First-principles data

When tetragonal As2 La2 O2 Pd1 Zn1 (P-4m2) (-0.8% uniaxial strain along [100]) is calculated with PBEsol+DMFT, the Sommerfeld coefficient γ is 9.992 mJ/(mol K²).
When orthorhombic Cs1 S4 Si1 Tm1 (P2_12_12_1) is calculated with r2SCAN+rVV10, the constant-volume heat capacity at 50 K is 51.8 J/(mol K), the constant-volume heat capacity at 100 K is 95.9 J/(mol K), the constant-volume heat capacity at 200 K is 137.2 J/(mol K), the constant-volume heat capacity at 298 K is 154.0 J/(mol K), the constant-volume heat capacity at 600 K is 168.7 J/(mol K) and the constant-volume heat capacity at 1000 K is 172.2 J/(mol K).
When orthorhombic Ba1 Zn2 (Imma) is calculated with r²SCAN, the formation energy relative to the convex hull is 26 meV atom⁻¹, the cohesive energy per atom is 1.86 eV per atom, the total DOS at the Fermi energy is 0.54 per eV per atom, the unrenormalised electronic heat capacity coefficient is 3.81 mJ/(mol K²) and the density ρ is 5.76 g/cm3.
When hexagonal B1 N3 Zn3 (P6_3/m) is calculated with PET-MAD, harmonic, at constant volume, on a structure that the potential relaxed and DFT didn't, the harmonic heat capacity at 298 K by a learned potential is 118.3 J/(mol K).
We ran PBEsol+DMFT on tetragonal C2 La1 Ru1 (P4_1) and found that its Sommerfeld coefficient γ is 3.796 mJ/(mol K²).
When orthorhombic Al1 Co1 Sc1 (Pnma) is calculated with r²SCAN, the formation energy relative to the convex hull is 55 meV atom⁻¹, the cohesive energy per atom is 4.54 eV per atom, the total DOS at the Fermi energy is 0.72 per eV per atom, the unrenormalised electronic heat capacity coefficient is 5.10 mJ/(mol K²) and the density ρ is 4.52 g/cm3.
We ran PET-OMAD-S (machine-learned potential) on cubic perovskite CsMgCl3 (Pm-3m) and found that its lowest zone-center optical phonon frequency (negative if imaginary) is 78.88 cm-1, its average linear CTE at 300 K is 26.47 ppm/K, its Grüneisen parameter at 300 K is 1.776, its molar heat capacity at constant pressure and 300 K is 124.05 J/(mol K) and its entropy at 298.15 K is 194.55 J/(mol K).
When rhombohedral Fe12 Ga1 Si3 (R-3m) is calculated with r²SCAN, the formation energy relative to the convex hull is 33 meV atom⁻¹, the cohesive energy per atom is 4.71 eV per atom, the total DOS at the Fermi energy is 0.71 per eV per atom, the unrenormalised electronic heat capacity coefficient is 26.9 mJ/(mol K²) and the density ρ is 7.52 g/cm3.